With DFT-PBEsol, we obtain for CoPt2Pd2 in I4mm a c13 of 190.0 GPa, a c33 of 313.0 GPa, a c44 of 106.7 GPa, a maximum local spin moment of 2.030 Bohr magnetons, a ν_VRH of 0.331 and a longitudinal sound velocity vl (polycrystalline) of 4.792 km s⁻¹. With DFT-r2SCAN, we obtain for orthorhombic Cu3Pt6WMo2 in No. 65 a unit-cell parameter a of 3.915 Å, a cell parameter along the b axis of 11.72 Å, a c of 7.482 Å, a density of 16.80 g/cc, a mean nearest-neighbor separation of 2.686 Å and an average distance from Cu to its 12 nearest neighbors of 2.703 Å.